First-principles data

orthorhombic Ca2O3Pd in Immm, No. 71; r²SCAN; mean Bader effective charge QB of Ca: 1.56 e; mean Bader effective charge QB of Pd: 0.75 e; mean Bader effective charge QB of O: -1.29 e
cubic NpSe in Pm-3m, No. 221; r²SCAN (remark: doubtful); elastic modulus C11: 106.0 GPa; elastic modulus C12: 98.58 GPa; elastic modulus C44: -10.14 GPa